First-principles data

ZnHgS2 [P-4m2] by r²SCAN+rVV10 => volume of the conventional unit cell 88.96 Å³, number of atoms in the cell 4
ZnSiPAs [Cc] by GGA-PBEsol => volume of the conventional unit cell (16 atoms) 318.9 Å³, volume per atom 19.93 Å³